Compound  Symmetry  Case  Method  Remark  Result  measured
monoclinic aluminium monoselenide  C2/m  sheet, 4-layer  r2SCAN+D4  -  cleavage energy Ecl 0.19 J/m2  -
hexagonal ordered Na0.75Li0.25S (11-20) surface  P-6m2  film thickness 8.6 Å  vdW-DF  doubtful: it includes the strain energy of another functional's geometry  surface formation energy 0.50 J/m2  -
BAs grown at 875 °C (anion share 0.6) with Be at a doping level of 10^19.67 cm⁻³  -  -  VASP (PBEsol)  -  log₁₀(p/cm⁻³) 19.67; acceptor binding energy 0.0454 eV; supersaturation expressed as a chemical potential difference -0.0741 eV  -
GaP  R-3m  +2% biaxial strain in the (11-20) plane  DFT (PBEsol)  doubtful  static relative permittivity 14.4  unstrained GaP (cubic, F-43m): static permittivity = 11.1
LiCaH3  R-3c  -  r2SCAN meta-GGA  -  atomic volume 9.7 Å³/atom  -
Heusler ScNi2Sn  Fm-3m  -  vdW-DF-cx  -  computed bandgap 0.00 eV  -
tetragonal Na2HgSnS4  I-42m  -  r2SCAN meta-GGA  -  total magnetic moment per atom 0.00 Bohr magnetons per atom  -
orthorhombic Cs2SrBrCl3  Pnma  -  r2SCAN meta-GGA  -  enthalpy of formation -2.45 eV per atom  -
tetragonal InBN2  P-4m2  (001) in-plane biaxial strain of +0.5%  DFT (PBE)  -  atomic volume 10.4 Å³/atom  -
monoclinic Na2Li2PbO4  C2  -  r2SCAN meta-GGA  -  enthalpy of formation -1.63 eV per atom  -
orthorhombic RbNaSiO3  Cmce  -  HSE06 hybrid DFT  -  computed minimum direct energy gap 4.87 eV  -
monoclinic ordered Si0.5Ge0.5  C2/m  substitutional N on the Ge site, -1% biaxial strain in the (11-20) plane (cubic {110}), 25% N substitution  DFT (PBEsol)  -  unit cell dimension a 6.723 Å; b-axis length 3.822 Å; c lattice constant 6.716 Å  -